DFT results

1. Ca2Ag2ZnNi7 in Pm: MACE-MPA-0 (machine-learned potential) unit cell volume 175.6 Å³, number of formula units Z 1, volume per atom 14.63 Å³
2. YAlO3 in R3m: r2SCAN unit cell volume (hexagonal axes) 150.4 Å³, number of atoms in the cell 15, volume per atom 10.03 Å³
3. CdSnSbP in I212121: r2SCAN+rVV10 unit cell volume 471.8 Å³, number of atoms in the cell 16
4. WSiC2 in R3m: PET-OMat-S (machine-learned potential) unit cell volume (hexagonal axes) 140.5 Å³, number of formula units Z 3
5. Zn2SnGeO6 in R3, no. 146: PET-MAD-S 1.6 (machine-learned potential) unit cell volume (hexagonal axes) 318.4 Å³, number of formula units Z 3
6. Li2CeCl6 in P-31c, no. 163: r2SCAN+rVV10 unit cell volume (18 atoms) 429.7 Å³, volume per atom 23.87 Å³
7. Ba3HfTi2O9 in Pmm2, no. 25: PBE unit cell volume 207.3 Å³, number of atoms in the cell 15, volume per atom 13.82 Å³
8. MgS in F-43m: r2SCAN unit cell volume 180.7 Å³, number of formula units Z 4